We ran r2SCAN meta-GGA on ZrTiCoIr (space group F4̄3m) and found that its ħω_p is 3.85 eV, its root-mean-square Fermi velocity is 3.83 ×10⁵ m/s, its ρ·λ is 13.6 ×10⁻¹⁶ Ω m² and its degree of transport spin polarisation is 24 %. When Fe₃Ge₂O₈ (space group P2₁/c) (calculated at 600 K) is calculated with r²SCAN+U, the median mean free path Λ of thermal energy carriers is 31 nm, the median vg of heat-carrying phonons is 3.5 km/s and the median relaxation time of heat-carrying phonons is 6.7 ps. When SrLa₃Te₄ (space group Cmmm) is calculated with r²SCAN+rVV10, the cell volume per atom is 34 A^3/atom. We ran r2SCAN meta-GGA on Y₄NiAg₃ (space group P4/mmm) and found that its shear modulus is 28.7 GPa, its elastic modulus (E) is 76.4 GPa, its negative ratio of transverse to axial strain is 0.33, its density ρ is 6.78 g/cm3, its bulk modulus B is 75.9 GPa and its AU is 0.04. When Ti₂Nb₄Ga₃C₃ (space group C2/c) is calculated with r2SCAN meta-GGA, the stiffness matrix element C46 is 0.4 GPa. When ThI₂Br₂ (space group C2/m) is calculated with r²SCAN+rVV10, the cell volume per atom is 40 A^3/atom. When PrBi2O4I (space group P4/mmm) is calculated with r2SCAN meta-GGA, the average Pr Bader charge is 2.26 e, the average Bi Bader charge is 1.83 e, the average O Bader charge is -1.32 e and the average I Bader charge is -0.65 e. We ran r²SCAN+U on Cd2FeNpO6 (space group P-1) and found that its principal EFG component Vzz at the Cd site is 14.9 ×10²¹ V/m², its cadmium electric field gradient (EFG) asymmetry parameter is 0.09, its principal EFG component Vzz at the Fe site is 16.0 ×10²¹ V/m² and its iron electric field gradient (EFG) asymmetry parameter is 0.17. When FeNbO₄ (space group F222) is calculated with r²SCAN-L, the largest single-site spin moment (m_max) is 3.804 μ_B. We ran r²SCAN with HSE06 band edges on a Ca self-interstitial in CaB₂C₂ (space group I4/mcm) (in the growth regime where the defect forms most readily) (remark: further charges may be stable) and found that its charge-state +2 formation energy (EF at the VB maximum) is 1.51 eV, its charge-state +1 formation energy (EF at the VB maximum) is 2.41 eV and its charge-state 0 formation energy (EF at the VB maximum) is 3.38 eV. When SrIrAgGe (space group P4/nmm) is calculated with r2SCAN meta-GGA, the principal EFG component Vzz at the Ge site is -1.39 ×10²¹ V/m², the germanium electric field gradient (EFG) asymmetry parameter is 0.00, the abs(CQ) for Ge is 6.60 MHz and the max. NQR freq. (Ge) is 1.10 MHz. When TiTa₂Si₂ (space group P4/mbm) is calculated with r2SCAN meta-GGA, the shear modulus is 139 GPa, the elastic modulus (E) is 341 GPa, the negative ratio of transverse to axial strain is 0.22, the density ρ is 10.1 g/cm3, the bulk modulus B is 206 GPa and the AU is 0.11. When K3YH6 (space group P21/c) is calculated with r²SCAN+U ΔSCF, scaled to measurement, the predicted lowest Ce³⁺ 4f → 5d excitation energy is 2.19 eV. When Rb₂InBiI₆ (space group R3) (under an applied pressure of 4 GPa) is calculated with optB88-vdW, the minimum optical phonon frequency ω_min at the Γ point (imaginary modes negative) is 19.21 1/cm. When 2L-PdAsS is calculated with r²SCAN+rVV10 (remark: this method failed a lab check: work of separation), the work of separation is 0.451 J/m^2. We ran r2SCAN meta-GGA on the (103) surface of Y3HgTe2 (space group Immm) and found that its H adsorption energy (r2SCAN) is -0.34 eV. When Al-site In (next to 3 P and 1 Si) in AlSiP (space group P3m1) (1 in every 18 substituted) is calculated with r2SCAN meta-GGA, the unit-cell parameter a is 3.872 Å, the unit-cell parameter c is 9.560 Å, the average distance from the dopant site to its 4 nearest neighbors is 2.530 Å and the lattice volume change on a per-atom basis is 0.767 %. When Mg₃Hg₃Se₂Te₄ (space group P3m1) is calculated with r2SCAN meta-GGA, the minimum optical phonon frequency ω_min at the Γ point (imaginary modes negative) is 15.72 1/cm. When Tl₃HoSb₂Se₆ (space group C2/m) is calculated with r²SCAN+rVV10, the mean atoms-in-molecules (AIM) basin volume for Tl is 30.2 Å^3, the mean atoms-in-molecules (AIM) basin volume for Ho is 16.3 Å^3, the mean atoms-in-molecules (AIM) basin volume for Sb is 22.2 Å^3 and the mean atoms-in-molecules (AIM) basin volume for Se is 31.3 Å^3. We ran PET-OMat-S (machine-learned potential) on Sn₃NiN (space group Cmcm) and found that its minimum optical phonon frequency ω_min at the Γ point (imaginary modes negative) is -248.8 1/cm. When melt-quenched amorphous 50.5Al₂O₃–26.7B₂O₃–13.3Na₂O–9.5SrO (mol%) is calculated with r2SCAN meta-GGA (remark: a learned potential made the glass), the low-frequency dielectric constant is 6.49. We ran r²SCAN+rVV10 on C₁₅H₁₃HgNOS₂ (space group Cc) and found that its principal EFG component Vzz at the N site is -8.57 ×10²¹ V/m², its nitrogen electric field gradient (EFG) asymmetry parameter is 0.30, its abs(CQ) for N is 4.24 MHz, its max. NQR freq. (N) is 3.50 MHz, its principal EFG component Vzz at the O site is -16.3 ×10²¹ V/m² and its oxygen electric field gradient (EFG) asymmetry parameter is 0.01. We ran r²SCAN+rVV10 on Cd₃AsI₂Br (space group Pm) and found that its distance to the convex hull is 33 meV per atom, its cohesive energy is 2.19 eV/atom, its density ρ is 4.95 g/cm3 and its ΔHf (incl. SOC) is -0.548 eV/atom. We ran PBEsol+DMFT on Zr₄VC₄ (space group I4/m) and found that its largest long-lived d-shell local moment in the paramagnetic state is 0.595 μ_B, its instantaneous d-shell moment (maximum over sites) is 1.880 μ_B and its mass enhancement factor is 1.346. As measured, Y2MgS4 (monoclinic) has a band gap of 2.38 eV. When spinel Y2MgS4 (space group Fd-3m) is calculated with HSEsol, the calculated energy band gap is 2.7 eV. When Tl₂ScPuSe₄ (space group P2/m) is calculated with r²SCAN+rVV10, the distance to the convex hull is 13 meV per atom, the cohesive energy is 4.34 eV/atom, the density ρ is 7.58 g/cm3 and the ΔHf (incl. SOC) is -1.366 eV/atom. When r-BN (space group R3m) (at 300 K) is calculated with r²SCAN+rVV10, the median mean free path Λ of thermal energy carriers is 94 nm, the median vg of heat-carrying phonons is 11 km/s and the median relaxation time of heat-carrying phonons is 7.1 ps. We ran r2SCAN meta-GGA on WC-type CrC (space group P-6m2) and found that its net spin moment is 0.0 Bohr magnetons per atom. We ran r2SCAN meta-GGA on Sc₃Au₂Zn (space group P3̄m1) and found that its volume-normalised absorption cross-section of a small spherical particle in water over 400–700 nm is 22 μm²/μm³ and its volume-normalised absorption cross-section of a small spherical particle in water over 700–1350 nm is 10 μm²/μm³. When La₈SiBi₅ (space group I4̄) is calculated with BEEF-vdW, the electronic density of states near the Fermi level (within about 0.4 eV) is 0.990 states/eV per atom. We ran r2SCAN meta-GGA on Al5As3Se3 (space group Pmm2) (at 0.5 GPa) and found that its mh* (harmonic average over directions) is 0.965 mₑ. We ran r2SCAN meta-GGA on Mg2AuCu (space group P4/mmm) (on the lattice of Mg2AuAg) and found that its basal-plane ρλ is 9.485 10⁻¹⁶ Ω m² and its ρ × λ parallel to the c axis is 9.452 10⁻¹⁶ Ω m².